Calculated properties

monoclinic GeO$_2$ in No. 9
functional: DFT (PBE)
conventional cell volume: 406.4 Å³
number of formula units Z: 8

Al6Se5S in Cm
functional: MACE-MPA-0+D3(BJ) (machine-learned potential)
volume of the unit cell (Z = 2): 582.1 Å³

orthorhombic MgV$_2$O$_5$ (magnesium vanadium oxide) in No. 63
functional: PBE0
cell volume (Z = 4): 403.2 Å³

Ga2Te5 in C2/m
functional: r2SCAN meta-GGA
volume of the conventional unit cell: 491.8 Å³
number of formula units Z: 2

AgZnF3 in Pm-3m
functional: r2SCAN meta-GGA
unit cell volume: 63.25 Å³
number of atoms in the cell: 5

monoclinic Cu$_2$CdSiTe$_3$S in No. 8
functional: r2SCAN+rVV10
unit-cell volume: 402.4 Å³
number of formula units Z: 2

trigonal SrGaGeH in No. 156
functional: DFT-LDA
volume of the conventional unit cell (4 atoms): 72.18 Å³

V5Ta in P-62m
functional: DFT (PBEsol)
volume of the conventional unit cell (6 atoms): 84.96 Å³

PbHgI4 in P3m1
functional: PET-OMat-S+D3(BJ) (machine-learned potential)
volume of the unit cell (6 atoms): 231.9 Å³

monoclinic Y$_5$InN$_6$ (yttrium indium nitride) in No. 12
functional: DFT (PBEsol)
conventional cell volume (Z = 2): 337.3 Å³

monoclinic SbNb$_2$VO$_{10}$ in No. 6
functional: r2SCAN meta-GGA
unit-cell volume (Z = 1): 184.0 Å³

monoclinic AlPO$_4$ in No. 4
functional: HISS+SOC
cell volume V: 193.6 Å³
number of atoms in the cell: 12

Ga5P2As2Sb in I-4m2
functional: r2SCAN meta-GGA
unit cell volume: 456.5 Å³
number of formula units Z: 2
volume per atom: 22.82 Å³

layered lithium cobaltate
functional: DFT (PBE)
unit cell volume (hexagonal axes, 12 atoms): 98.64 Å³

hexagonal CsVCl$_3$ in No. 194
functional: PET-OMat-S (machine-learned potential)
cell volume: 297.8 Å³
number of formula units Z: 2

rhombohedral ScTaN$_2$ (scandium tantalum nitride) in No. 160
functional: r2SCAN meta-GGA
conventional cell volume (hexagonal axes, 12 atoms): 131.5 Å³

trigonal ScY$_3$Ga$_2$N$_6$ (scandium yttrium gallium nitride) in No. 156
functional: r2SCAN meta-GGA
unit cell volume: 183.3 Å³
number of formula units Z: 1
volume per atom: 15.27 Å³

TaNbC2 in Pmm2
functional: DFT (PBEsol)
volume of the conventional unit cell (4 atoms): 45.36 Å³

FeZn2Al in I-4m2
functional: r2SCAN meta-GGA
cell volume V (Z = 2): 105.4 Å³

zinc-blende GaN
functional: DFT (PBEsol)
unit cell volume: 91.03 Å³
number of atoms in the cell: 8

tetragonal Ni$_5$GeS$_2$ in No. 139
functional: DFT-LDA
volume of the unit cell: 202.5 Å³
number of atoms in the cell: 16

B11 TiCu
functional: PET-OMAD-S (machine-learned potential)
unit cell volume (4 atoms): 55.27 Å³

triclinic V$_2$MoO$_8$ (vanadium molybdenum oxide) in No. 2
functional: r2SCAN+rVV10
cell volume V: 1687 Å³
number of formula units Z: 12
volume per atom: 12.78 Å³

ZnMnSeTe in R-3m
functional: DFT-LDA
unit cell volume (hexagonal axes): 455.4 Å³
number of atoms in the cell: 24